Q: What does r2SCAN give for calcium peroxide (C2/c)?
A: The mass density is 3.214 g/cc, the mean nearest-neighbor separation is 1.800 Å, the cell length a is 7.102 Å, the cell length b is 3.568 Å, the unit cell dimension c is 6.706 Å and the lattice parameter β (conventional cell) is 118.8 degrees.
Experimentally, CaO2 (I4/mmm) has a density of 3.23 g/cm³.

Q: What does r2SCAN+rVV10 give for amorphous Ta59Mg30Hf11 oxide (remark: a learned potential made the glass)?
A: The ρ is 7.244 g/cc, the Young modulus is 106.078 GPa, the mean cation coordination number is 5.680, the average bond length is 2.012 Å and the formation energy is -3.113 eV atom⁻¹.